According to r2SCAN meta-GGA, Sr2Cu4GaGe3 in P-4m2 (remark: metallic, and in good metals electrons carry most of the heat) has a K/μ of 1.85, a longitudinal wave speed c_L of 4.58 km s⁻¹, a transverse acoustic velocity of 2.57 km s⁻¹, an average sound speed v_avg of 2.86 km s⁻¹, a Debye temperature of 323 K and a minimal lattice thermal conductivity (k_min) of 0.78 W/mK.